{"compound": "AgGaHP", "space_group": "P3m1, no. 156", "method": "PET-MAD-S 1.6 (machine-learned potential)", "volume of the conventional unit cell (Z = 1) [Å³]": 64.89}
{"compound": "RhV7", "space_group": "Im-3m, no. 229", "method": "r2SCAN+SOC", "volume of the conventional unit cell (16 atoms) [Å³]": 210.9}
{"compound": "BiLaNi", "space_group": "F-43m, no. 216", "method": "r2SCAN+rVV10", "volume of the conventional unit cell [Å³]": 296.9, "number of atoms in the cell": 12}
{"compound": "AuH3NaRb", "space_group": "P63/mmc, no. 194", "method": "r2SCAN", "volume of the conventional unit cell [Å³]": 217.1, "number of formula units Z": 2}
{"compound": "Cu7Pd3", "space_group": "C2/m, no. 12", "method": "PBEsol", "volume of the conventional unit cell [Å³]": 247.5, "number of atoms in the cell": 20}
{"compound": "Sb6Se2Te7", "space_group": "C2/m", "method": "PET-OMat-S+D3(BJ) (machine-learned potential)", "volume of the conventional unit cell (Z = 2) [Å³]": 916.6, "volume per atom [Å³]": 30.55}
{"compound": "CdGeAs2 (cadmium germanium arsenide)", "space_group": "P-4m2, no. 115", "method": "PBEsol", "volume of the conventional unit cell (Z = 1) [Å³]": 100.9, "volume per atom [Å³]": 25.22}
{"compound": "CdRhF6", "space_group": "R-3", "method": "PBEsol", "volume of the conventional unit cell (hexagonal axes) [Å³]": 331.3, "number of atoms in the cell": 24}
{"compound": "InN2STi4", "space_group": "P-6m2, no. 187", "method": "r2SCAN", "volume of the conventional unit cell (8 atoms) [Å³]": 106.0}
{"compound": "RhTaTe4", "space_group": "Pmn21, no. 31", "method": "PBE+D3(BJ)", "volume of the conventional unit cell [Å³]": 602.7, "number of atoms in the cell": 24}
{"compound": "As2PdTe2", "space_group": "R-3m, no. 166", "method": "rev-vdW-DF2", "volume of the conventional unit cell (hexagonal axes) [Å³]": 353.1, "number of formula units Z": 3}
{"compound": "Se4TiZr", "space_group": "Pmmn, no. 59", "method": "PBE", "volume of the conventional unit cell [Å³]": 344.1, "number of formula units Z": 2}
{"compound": "C2Ge5Sn", "space_group": "P3m1, no. 156", "method": "rev-vdW-DF2", "volume of the conventional unit cell [Å³]": 140.7, "number of formula units Z": 1, "volume per atom [Å³]": 17.58}
{"compound": "S4Se4Sn2WZr", "space_group": "P-1, no. 2", "method": "r2SCAN+D3(BJ)-ATM", "volume of the conventional unit cell [Å³]": 294.1, "number of formula units Z": 1}
{"compound": "As2CePd", "space_group": "P4/nmm, no. 129", "method": "PET-OMat-S (machine-learned potential)", "volume of the conventional unit cell [Å³]": 161.8, "number of atoms in the cell": 8}
{"compound": "ScCuAuIn", "space_group": "F-43m", "method": "r2SCAN", "volume of the conventional unit cell (16 atoms) [Å³]": 283.4}